Computed values

According to Boltzmann equation in r2SCAN+U, triclinic Ni6O7 [P-1] has a share of the lattice thermal conductivity that is tunnelling between modes in r2SCAN+U at 300 K of 6.54 % and a mean width of the phonons, as a share of their frequency, in r2SCAN+U at 300 K of 1.6 %.

At the Boltzmann equation in r2SCAN+U level, triclinic Cu5Cr2O10 [P-1] shows a share of the lattice thermal conductivity that is tunnelling between modes in r2SCAN+U at 300 K of 14.32 % and a mean width of the phonons, as a share of their frequency, in r2SCAN+U at 300 K of 3.9 %.